Within a relaxation time of 10 fs in r2SCAN, GaGe2Te (R3m) (temperature: 300, doping: 20) is found to have a peak thermoelectric power factor (PF) for electrons at room temperature with a constant relaxation time of 10 fs of 4.0 μW/(cm K²) and a power factor S²σ at optimal hole doping at room temperature for a relaxation time of 10 fs of 3.9 μW/(cm K²).